## PdCo2Zr8 (space group C2/m, No. 12)
r²SCAN results
mean Zr Bader volume: 18.4 Å3
mean Co Bader volume: 22.5 Å3
mean Pd Bader volume: 28.2 Å3

## Ag2PbNpCl8 (space group P-1)
r²SCAN+U results
mean Ag Bader volume: 23.3 Å3
mean Pb Bader volume: 25.2 Å3
mean Np Bader volume: 18.5 Å3
mean Cl Bader volume: 32.1 Å3

## BeCs3Br5 (space group I4/mcm, No. 140)
r²SCAN+rVV10 results
mean Cs Bader volume: 38.5 Å3
mean Be Bader volume: 2.1 Å3
mean Br Bader volume: 41.7 Å3

## BaUBr6 (space group Cc)
r²SCAN+rVV10 results
mean Ba Bader volume: 28.5 Å3
mean U Bader volume: 20.1 Å3
mean Br Bader volume: 40.0 Å3